Calculations on AgScSnSe3 [Pnma] with r²SCAN+rVV10 yield an electron effective mass of 1.10 m₀.
Calculations on ThRhAs [F-43m] with TASK (remark: doubtful) yield an electron effective mass of 0.34 m₀.
Calculations on As2S2Te [R3m] with r²SCAN+D3(BJ) yield an electron effective mass of 0.15 m₀.
With PBEsol, we obtain for Sr2BiTaO6 [Fm-3m] (fixed Ba2BiTaO6 cell) an electron effective mass of 0.55 m₀.